tetragonal V$_2$CoRh (P4/mmm) by r²SCAN -> V 3d PDOS at E$_F$ (states/eV/V atom) 1.34, Co 3d PDOS at E$_F$ (states/eV/Co atom) 0.57, Rh 4d PDOS at E$_F$ (states/eV/Rh atom) 0.40
cubic TiOs$_2$Sn (Fm-3m) by HSE06 (remark: without LO-TO splitting) -> highest phonon wavenumber at q = 0 (without LO–TO splitting) 240 cm^-1
tetragonal Ba$_2$Pt$_4$AgBi$_3$ (P-4m2) by r2SCAN+rVV10 -> CIELAB lightness L* 77, a* (CIELAB colour) -2, b* value 9, C*$_{ab}$ 10
orthorhombic KCeAgTe$_4$ (Pmmn) by r2SCAN+rVV10 -> K 3p orbital occupancy per atom 6.0, mean energy of the filled potassium 3p states measured from the Fermi level -14.13 eV, Ag 4d orbital occupancy per atom 9.9, mean energy of the filled silver 4d states measured from the Fermi level -3.93 eV, Ce 5d orbital occupancy per atom 2.0, Ce 4f orbital occupancy per atom 1.2
AgAl(SO4)2 (C2/m), electrons by HSE06 + spin-orbit coupling -> maximum S²σ/τ at 300 K 3.2 ×10¹⁰ W/(m K² s), maximum S²σ/τ at 600 K 8.6 ×10¹⁰ W/(m K² s), maximum S²σ/τ at 900 K 15 ×10¹⁰ W/(m K² s)
ScNiIrZn (Pmmm) by r²SCAN -> average net Bader charge per Sc atom 1.57 e, average net Bader charge per Ni atom -0.42 e, average net Bader charge per Ir atom -1.30 e, average net Bader charge per Zn atom 0.16 e
V4ZrC4 (I4/m) by PET-MAD-S 1.6 (machine-learned potential) (remark: without LO-TO splitting) -> highest phonon wavenumber at q = 0 (without LO–TO splitting) 661 cm^-1
rhombohedral Ti$_2$PtNiGe$_2$ (R3m) by r²SCAN -> lowest optical phonon frequency at Γ (imaginary shown as negative) 111.4 cm^-1, mean high-frequency relative permittivity 19.17, static refractive index n(0) averaged over directions 4.379
trigonal NaAgPuI$_6$ (P312) by r2SCAN+rVV10 -> hole effective mass in the ab plane 2.0 m₀, c-axis hole mass m$_h$,c 1.3 m₀
cubic PuSb$_4$O$_{12}$ (Im-3) by r2SCAN+U -> ΔE$_{hull}$ 2 meV per atom, ρ 6.96 g/cc
triclinic Cu$_2$CoTi$_3$(PO$_4$)$_6$ (P1) by r2SCAN+U -> ΔE$_{hull}$ 45 meV per atom, ρ 3.44 g/cc
Ca4Ag3Sn (R-3m), (0001) surface, ending in Ag over Ca, Ag, Ca and Ag and, on the other side, ending in Ca over Sn by r²SCAN -> average surface energy 0.65 J/m^2, mean surface stress (f$_{xx}$ + f$_{yy}$)/2 (tension positive) 0.5 N/m